Formula & Symmetry & Case & Method & Result \\
\hline
AlPd$_{3}$Ti & Cmcm & - & r2SCAN & unscreened Drude plasma frequency ħω_p 4.15 eV; lowest principal unscreened plasma frequency 1.95 eV; lowest plasmon frequency 12.77 eV; solar absorptance of an opaque sample 44 %; luminous transmittance of a 10 nm thick film 27 %; hyperbolic window width 0.15 eV \\
NiAg$_{2}$Sr$_{2}$O$_{2}$Se$_{2}$ & I4/mmm & - & r2SCAN & elastic shear modulus 41.0 GPa; modulus of elasticity 104 GPa; ν 0.27; ρ 6.52 g cm⁻³; hydrostatic bulk modulus 71.2 GPa; universal anisotropy index A^U 0.45 \\
Sn$_{2}$CdBeAs$_{4}$ & I$\bar{4}$2m & - & HSE06 & calculated direct band gap 0.67 eV \\
1T-ZrTe2 & P-3m1 & +1.6% uniaxial strain along [1-100], other dimensions held & LDA & D(E) averaged from about 0.2 eV below to about 0.2 eV above E$_{F}$ 0.323 states/eV per atom; mean Fermi velocity ⟨v$_{F}$⟩ 4.116 10⁵ m/s \\
PuPt$_{3}$Rb$_{2}$S$_{6}$ & Fmmm & - & r²SCAN+rVV10 & mean atoms-in-molecules (AIM) charge on Rb 0.85 e; mean atoms-in-molecules (AIM) charge on Pt 0.17 e; mean atoms-in-molecules (AIM) charge on Pu 1.87 e; mean atoms-in-molecules (AIM) charge on S -0.68 e \\
Ni$_{4}$PtNb & F$\bar{4}$3m & - & PBEsol & compression modulus 257 GPa \\
Ga$_{2}$BeSiN$_{4}$ & Pc & - & r2SCAN & ρ 4.95 g cm⁻³; energy above the convex hull of competing phases 17 meV atom⁻¹; cohesive energy 5.17 eV atom⁻¹ \\
CoYBa$_{2}$O$_{5}$ & P2$_{1}$/c & - & r²SCAN+U & main component V$_{zz}$ of the EFG tensor at Y 9.32 ×10²¹ V/m²; (V$_{xx}$ − V$_{yy}$)/V$_{zz}$ at the Y site 0.26; main component V$_{zz}$ of the EFG tensor at Co -11.9 ×10²¹ V/m²; (V$_{xx}$ − V$_{yy}$)/V$_{zz}$ at the Co site 0.57; absolute value of the nuclear quadrupole coupling constant of cobalt 121 MHz; highest-frequency Co NQR line 25.1 MHz \\